{"compound": "TlVSi2O6", "space_group": "C2/c", "method": "r2SCAN", "remark": "another spin order may be lower", "magnetic moment per formula unit [μB]": 2.0}
{"compound": "GdTaO4", "space_group": "P2/c", "method": "PBEsol+U", "remark": "other calculations of this phase find no net moment", "magnetic moment per formula unit [μB]": 7.00}
{"compound": "K4AgNp3O12", "space_group": "Im-3m, cubic", "method": "r2SCAN", "magnetic moment per formula unit [μB]": 0.00}
{"compound": "NaEu2BiO6", "space_group": "R3, rhombohedral", "method": "r2SCAN+rVV10", "magnetic moment per formula unit [μB]": 12.0}
{"compound": "Cs2KMnF6", "space_group": "Fm-3m", "method": "BLYP", "magnetic moment per formula unit [μB]": 4.0}
{"compound": "BaMg2Ag3", "space_group": "I4/mmm, tetragonal", "method": "r2SCAN", "magnetic moment per formula unit [μB]": 0.00}
{"compound": "MnTiO4", "space_group": "Cmmm, orthorhombic", "method": "LDA", "magnetic moment per formula unit [μB]": 0.00}
{"compound": "NbTc2Si", "space_group": "P42/n, tetragonal", "method": "PBEsol", "magnetic moment per formula unit [μB]": 0.00}